First-principles data

GaSe in C2/m
functional: HSE06+D3
cell volume: 625.7 Å³
number of atoms in the cell: 24

Sc4Cu3Pd in Cmmm
functional: PET-OMat-S (machine-learned potential)
cell volume: 279.2 Å³
number of atoms in the cell: 16

SrCdF4 in P4/mmm
functional: r2SCAN meta-GGA
cell volume: 87.29 Å³
number of formula units Z: 1

AgBe2GaS4 in I-42m
functional: r2SCAN meta-GGA
cell volume: 283.5 Å³
number of atoms in the cell: 16

NaPF6 in R-3
functional: r2SCAN+rVV10
cell volume (hexagonal axes, Z = 18): 2172 Å³

La3Au3Zn in C2/m
functional: r2SCAN meta-GGA
cell volume: 725.2 Å³
number of formula units Z: 4

antiperovskite La3InO
functional: SevenNet-l3i5 (machine-learned potential)
cell volume (Z = 1): 133.8 Å³

HgIn2Te3Se in P212121
functional: r2SCAN+rVV10
cell volume: 941.6 Å³
number of atoms in the cell: 28

VSn2S3Se3 in R3
functional: HSE06+D3(BJ)
cell volume (hexagonal axes): 584.8 Å³
number of formula units Z: 3
volume per atom: 21.66 Å³

ZrAu3 in I4/mmm
functional: HISS
cell volume (Z = 2): 145.6 Å³
volume per atom: 18.20 Å³

hcp Rh in P63/mmc
functional: MACE-MPA-0 (machine-learned potential)
cell volume (2 atoms): 28.13 Å³
volume per atom: 14.06 Å³

elpasolite Cs2NaBiCl6
functional: DFT (PBE)
cell volume (40 atoms): 1352 Å³

Bi2O2Se in I4/mmm
functional: DFT (PBE)
cell volume: 194.6 Å³
number of formula units Z: 2
volume per atom: 19.46 Å³

ScAlIn2O6 in R3
functional: PW91
cell volume (hexagonal axes, Z = 3): 349.9 Å³

TiSiO4 in P2
functional: DFT (PBEsol)
cell volume: 286.8 Å³
number of atoms in the cell: 18

InSn16(BF4)7F28 in Cm
functional: r2SCAN+rVV10
cell volume: 2443 Å³
number of atoms in the cell: 160
volume per atom: 15.27 Å³

TlYS2 in R-3m
functional: MACE-MPA-0 (machine-learned potential)
cell volume (hexagonal axes, Z = 3): 319.7 Å³

PbTeWO6 in P3
functional: WC
cell volume: 134.5 Å³
number of atoms in the cell: 9

La3RuSn6 in Cmcm
functional: r2SCAN meta-GGA
cell volume (Z = 4): 1106 Å³
volume per atom: 27.65 Å³

TiNbWC3 in P3m1
functional: DFT (PBEsol)
cell volume (Z = 1): 62.18 Å³

WC-type NbN in P-6m2
functional: DFT (PBEsol)
cell volume: 21.31 Å³
number of formula units Z: 1

NaLaHf2O6 in P4/mmm
functional: MACE-MPA-0 (machine-learned potential)
cell volume (Z = 1): 138.4 Å³

Mo2CoRh5 in Amm2
functional: r2SCAN meta-GGA
cell volume: 219.5 Å³
number of atoms in the cell: 16
volume per atom: 13.72 Å³

V12Al3C8 in P6_3/mcm
functional: r2SCAN meta-GGA
cell volume: 495.9 Å³
number of formula units Z: 2

alpha-Ge3N4
functional: r2SCAN meta-GGA
cell volume: 347.2 Å³
number of atoms in the cell: 28

ilmenite-type NaMnCl3
functional: DFT (PBE)
cell volume (hexagonal axes, 30 atoms): 719.7 Å³

Rb2ZrTe3 in P2_1/c
functional: r2SCAN+rVV10
cell volume: 911.0 Å³
number of formula units Z: 4

Rb2CaThTe4 in P2/m
functional: optB88-vdW
cell volume: 312.2 Å³
number of formula units Z: 1

fcc Cu
functional: r2SCAN meta-GGA
cell volume (4 atoms): 45.90 Å³
volume per atom: 11.47 Å³

MoNi5 in P-62m
functional: vdW-DF-cx
cell volume: 66.95 Å³
number of atoms in the cell: 6

ZrCrN2 in R-3m
functional: MACE-MPA-0 (machine-learned potential)
cell volume (hexagonal axes, Z = 3): 123.8 Å³

HfNbAl in Imma
functional: r2SCAN meta-GGA
cell volume (Z = 4): 225.8 Å³
volume per atom: 18.82 Å³